DFT results

At the PET-OMat-S (machine-learned potential) level, AgIn$_2$Sn [P4/mmm] shows a volume of the unit cell (4 atoms) of 99.38 Å³.
According to SevenNet-0 (machine-learned potential), Nb$_2$O$_7$Pb$_2$ [Cmc2$_1$] has a unit-cell volume of 663.5 Å³ and a number of formula units Z of 4.
At the optB88-vdW level, ordered CdSe$_{0.8}$Te$_{0.2}$ [I4/m] shows a volume of the conventional unit cell (20 atoms) of 503.0 Å³.
According to EAM (force field), AgMg$_3$ [P6$_3$/mmc] has a volume of the conventional unit cell of 168.5 Å³ and a number of formula units Z of 2.
At the MS-PBEl level, Pb2SiGe2C [P3m1] shows a cell volume V (Z = 1) of 143.9 Å³.
According to r2SCAN, Cu$_2$Hf$_3$PdZn$_3$ [P$\bar{6}$2m] (remark: doubtful: it relaxed to a cell whose proportions differ from the given one's by over 8%) has a cell volume of 145.2 Å³, a number of atoms in the cell of 9 and a volume per atom of 16.14 Å³.
According to SOGGA, CdHgSeTe [P3m1] has a cell volume of 249.0 Å³ and a number of formula units Z of 2.
At the r2SCAN level, Mg2GeSiP4 [I-4] shows a unit-cell volume of 343.2 Å³ and a number of formula units Z of 2.